{"formula": "MgLaRhSi₂", "sg": "I4̄m2", "xc": "optB88-vdW", "density of states within about 0.4 eV of the Fermi level [states/eV per atom]": 0.492}
{"formula": "Ba₅V₅O₁₄", "sg": "P3̄m1", "case": "substitutional Nb impurity at the vanadium site (site 2 of 3), 1 in every 5 substituted", "xc": "PBEsol", "density of states within about 0.4 eV of the Fermi level [states/eV per atom]": 0.384, "spin polarisation near the Fermi level [%]": 52.76, "net spin moment of the cell [μB]": 4.95, "largest spin moment on one atom [μB]": 1.355}
{"formula": "Sc3Ru2Pt", "sg": "P-3m1", "case": "Ni substituting for Pt, 1 in 6", "xc": "BEEF-vdW", "density of states within about 0.4 eV of the Fermi level [states/eV per atom]": 0.458}
{"formula": "CaTi2O4", "sg": "Cmcm", "case": "Ag substituting for Ca, 1 in 6", "xc": "LDA", "density of states within about 0.4 eV of the Fermi level [states/eV per atom]": 0.417}
{"formula": "V₄MoAl", "sg": "P4/mmm", "xc": "LAK", "density of states within about 0.4 eV of the Fermi level [states/eV per atom]": 0.900}
{"formula": "Hf8C3N2", "sg": "C2/m", "case": "neutral C vacancy (site 2 of 2), 26-atom cell", "xc": "r2SCAN+SOC", "density of states within about 0.4 eV of the Fermi level [states/eV per atom]": 0.488}
{"formula": "LaRuPd2Al4", "sg": "R-3m", "case": "neutral Al interstitial, 32-atom cell", "xc": "HSE12s", "density of states within about 0.4 eV of the Fermi level [states/eV per atom]": 0.348}
{"formula": "NaCl-type InP", "case": "substitutional As impurity at the P site, 1 in every 27 substituted", "xc": "HSEsol", "remark": "doubtful", "density of states within about 0.4 eV of the Fermi level [states/eV per atom]": 0.337}
{"formula": "Ba₂SrMg", "sg": "P4/mmm", "case": "substitutional In impurity at the Mg site, 1 in every 8 substituted", "xc": "optPBE-vdW", "density of states within about 0.4 eV of the Fermi level [states/eV per atom]": 1.283}
{"formula": "BaSc₂Ni₉", "sg": "R3̄m", "xc": "PBEsol", "density of states within about 0.4 eV of the Fermi level [states/eV per atom]": 1.070, "spin polarisation near the Fermi level [%]": -3.58, "shear modulus (Hill average) [GPa]": 52.35, "Young's modulus (Hill average) [GPa]": 139.9, "elastic constant C11 [GPa]": 210.1, "elastic constant C12 [GPa]": 112.9}
{"formula": "HfScIr2", "sg": "Pm-3m", "xc": "r2SCAN", "density of states within about 0.4 eV of the Fermi level [states/eV per atom]": 0.676, "energy relative to the Fm-3m order [meV/atom]": 3.824}
{"formula": "PdAu₉Ag₂", "sg": "P4/mmm", "case": "substitutional Zn impurity at the Au site (site 3 of 4), 1 in every 36 substituted", "xc": "LDA", "density of states within about 0.4 eV of the Fermi level [states/eV per atom]": 0.291}